DFT results

SrS3 (P-421m) by DFT-PBEsol -> average fractional linewidth Γ/ω at T = 300 K from the phonon BTE with PBEsol force constants 4.8 %, phonon thermal conductivity κ_ph in the direction of poorest heat conduction at 300 K calculated with PBEsol 1.75 W m⁻¹ K⁻¹, PBEsol lattice thermal conductivity anisotropy κ_max/κ_min at 300 K 1.1, phonon thermal conductivity κ_ph in the best heat-conducting direction at 300 K (Boltzmann transport, PBEsol functional) 1.88 W m⁻¹ K⁻¹, mean free path at which the normalised cumulative κ_ph reaches 0.5 at 300 K in PBEsol BTE calculations 21.1 nm, directionally averaged isotopically pure lattice thermal conductivity κ_lat at 300 K from the Boltzmann transport equation with the PBEsol functional 1.80 W m⁻¹ K⁻¹